DFT results

r2SCAN+rVV10 predicts that Ba6Bi4O (P4/mnc) has an electron density of states mass of 0.79 m_e, an effective density of conduction states at 300 K of 1.8e+19 per cm³, a distance to the next conduction band of its spin of 0.13 eV, a hole mass of 1.5 m_e, a hole density of states mass of 3.2 m_e and an effective density of valence states at 300 K of 1.4e+20 per cm³.
r2SCAN predicts that Y2NpO6 (Immm) has an electron density of states mass of 7.0 m_e, an effective density of conduction states at 300 K of 4.7e+20 per cm³, a distance to the next conduction band of its spin of 0.00 eV, a distance to the conduction bottom of the other spin of 0.50 eV, a hole mass of 6.9 m_e and a hole density of states mass of 8.5 m_e.
r2SCAN predicts that Rb2Mg(TeO3)2 (R-3m) has an electron density of states mass of 7.6 m_e, an effective density of conduction states at 300 K of 5.3e+20 per cm³, a distance to the next conduction band of 0.32 eV, a hole mass of 5.3 m_e, a hole density of states mass of 12 m_e and an effective density of valence states at 300 K of 1.1e+21 per cm³.
r2SCAN+rVV10 gives Cs4As2O5 (Cm) an electron density of states mass of 0.95 m_e, an effective density of conduction states at 300 K of 2.3e+19 per cm³, a distance to the next conduction band of 0.43 eV, a hole mass of 2.9 m_e, a hole density of states mass of 2.8 m_e and an effective density of valence states at 300 K of 1.2e+20 per cm³.
r2SCAN+rVV10 predicts that KYZnTe3 (Cmcm) has an electron density of states mass of 0.78 m_e, an effective density of conduction states at 300 K of 1.7e+19 per cm³, a distance to the next conduction band of 0.19 eV, a hole mass of 0.46 m_e, a hole density of states mass of 0.75 m_e and an effective density of valence states at 300 K of 1.6e+19 per cm³.
r2SCAN gives Ba2YF7 (C2/c) an electron density of states mass of 0.79 m_e, an effective density of conduction states at 300 K of 1.8e+19 per cm³, a distance to the next conduction band of 0.38 eV, a hole mass of 8.8 m_e, a hole density of states mass of 14 m_e and an effective density of valence states at 300 K of 1.3e+21 per cm³.
r2SCAN gives Li3Nb7O19 (P63/m) an electron density of states mass of 2.0 m_e, an effective density of conduction states at 300 K of 7e+19 per cm³, a distance to the next conduction band of 0.17 eV, a hole mass of 2.9 m_e, a hole density of states mass of 6.9 m_e and an effective density of valence states at 300 K of 4.6e+20 per cm³.
r2SCAN+rVV10 gives KNa2RuCl6 (R3) an electron density of states mass of 15 m_e, an effective density of conduction states at 300 K of 1.5e+21 per cm³, a distance to the next conduction band of its spin of 1.26 eV, a hole mass of 8.7 m_e, a hole density of states mass of 8.8 m_e and an effective density of valence states at 300 K of 6.6e+20 per cm³.
r2SCAN gives lithium peroxide (Li2O2) (Cmce) an electron density of states mass of 3.3 m_e, an effective density of conduction states at 300 K of 1.5e+20 per cm³, a distance to the next conduction band of 0.00 eV, a hole mass of 2.2 m_e, a hole density of states mass of 2.6 m_e and an effective density of valence states at 300 K of 1e+20 per cm³.
r2SCAN+rVV10 predicts that BaTa2Se6 (P-31m) has an electron density of states mass of 5.9 m_e, an effective density of conduction states at 300 K of 3.6e+20 per cm³, a distance to the next conduction band of 0.11 eV, a hole mass of 0.67 m_e, a hole density of states mass of 2.2 m_e and an effective density of valence states at 300 K of 8.4e+19 per cm³.
r2SCAN predicts that BaAg2TiS4 (I222) has an electron density of states mass of 1.5 m_e, an effective density of conduction states at 300 K of 4.4e+19 per cm³, a distance to the next conduction band of 0.19 eV, a hole mass of 0.39 m_e, a hole density of states mass of 0.40 m_e and an effective density of valence states at 300 K of 6.3e+18 per cm³.
r2SCAN+rVV10 gives potassium trithiostannate (K2SnS3) (P-1) an electron density of states mass of 0.48 m_e, an effective density of conduction states at 300 K of 8.3e+18 per cm³, a distance to the next conduction band of 0.42 eV, a hole mass of 3.3 m_e, a hole density of states mass of 7.2 m_e and an effective density of valence states at 300 K of 4.8e+20 per cm³.
r2SCAN+rVV10 predicts that NaInAl2Br8 (P-3m1) has an electron density of states mass of 0.68 m_e, an effective density of conduction states at 300 K of 1.4e+19 per cm³, a distance to the next conduction band of 0.35 eV, a hole mass of 2.3 m_e, a hole density of states mass of 3.6 m_e and an effective density of valence states at 300 K of 1.7e+20 per cm³.
r2SCAN predicts that TbYSi2O7 (C2) has an electron density of states mass of 0.54 m_e, an effective density of conduction states at 300 K of 1e+19 per cm³, a distance to the next conduction band of 0.90 eV, a hole mass of 3.2 m_e, a hole density of states mass of 4.1 m_e and an effective density of valence states at 300 K of 2.1e+20 per cm³.
r2SCAN gives MgAl2TiO6 (R3) an electron density of states mass of 22 m_e, an effective density of conduction states at 300 K of 2.7e+21 per cm³, a distance to the next conduction band of 0.03 eV, a hole mass of 3.4 m_e, a hole density of states mass of 5.3 m_e and an effective density of valence states at 300 K of 3.1e+20 per cm³.
r2SCAN predicts that scandium carbodiimide (Sc2(CN2)3) (C2/m) has an electron density of states mass of 3.2 m_e, an effective density of conduction states at 300 K of 1.4e+20 per cm³, a distance to the next conduction band of 0.80 eV, a hole mass of 1.4 m_e, a hole density of states mass of 2.4 m_e and an effective density of valence states at 300 K of 9.1e+19 per cm³.
r2SCAN+U gives CaFeF4 (I4/mcm) an electron density of states mass of 4.6 m_e, an effective density of conduction states at 300 K of 2.5e+20 per cm³, a distance to the next conduction band of its spin of 0.32 eV, a hole density of states mass of 33 m_e, an effective density of valence states at 300 K of 4.8e+21 per cm³ and a distance to the next valence band of its spin of 1.33 eV.
r2SCAN+rVV10 predicts that C11H11NO4S (P-1) has an electron density of states mass of 8.5 m_e, an effective density of conduction states at 300 K of 6.2e+20 per cm³, a distance to the next conduction band of 0.06 eV, a hole mass of 7.5 m_e, a hole density of states mass of 5.9 m_e and an effective density of valence states at 300 K of 3.6e+20 per cm³.
r2SCAN+rVV10 predicts that UP2S6 (P42/m) has an electron density of states mass of 4.4 m_e, an effective density of conduction states at 300 K of 2.3e+20 per cm³, a distance to the next conduction band of its spin of 0.00 eV, a distance to the conduction bottom of the other spin of 0.92 eV, a hole mass of 4.7 m_e and a hole density of states mass of 2.8 m_e.
r2SCAN predicts that CsNH2SO3 (P21/c) has an electron density of states mass of 0.49 m_e, an effective density of conduction states at 300 K of 8.6e+18 per cm³, a distance to the next conduction band of 1.34 eV, a hole mass of 9.7 m_e, a hole density of states mass of 8.7 m_e and an effective density of valence states at 300 K of 6.5e+20 per cm³.
r2SCAN+U predicts that Fe5(PO4)4 (P-1) has an electron density of states mass of 19 m_e, an effective density of conduction states at 300 K of 2.2e+21 per cm³, a distance to the next conduction band of its spin of 0.01 eV, a hole density of states mass of 30 m_e, an effective density of valence states at 300 K of 4.2e+21 per cm³ and a distance to the next valence band of its spin of 0.00 eV.
r2SCAN+rVV10 gives TlCuOsCl6 (C2) an electron density of states mass of 4.7 m_e, an effective density of conduction states at 300 K of 2.6e+20 per cm³, a distance to the next conduction band of its spin of 0.11 eV, a distance to the conduction bottom of the other spin of 1.74 eV, a hole mass of 3.3 m_e and a hole density of states mass of 3.7 m_e.
r2SCAN+rVV10 predicts that Na2Sr3US6 (C2/m) has an electron density of states mass of 9.2 m_e, an effective density of conduction states at 300 K of 7e+20 per cm³, a distance to the next conduction band of its spin of 0.02 eV, a hole mass of 16 m_e, a hole density of states mass of 9.6 m_e and an effective density of valence states at 300 K of 7.5e+20 per cm³.
r2SCAN predicts that CoAuS2 (R-3m) has an electron density of states mass of 1.9 m_e, an effective density of conduction states at 300 K of 6.5e+19 per cm³, a distance to the next conduction band of 1.64 eV, a hole mass of 0.98 m_e, a hole density of states mass of 2.5 m_e and an effective density of valence states at 300 K of 1e+20 per cm³.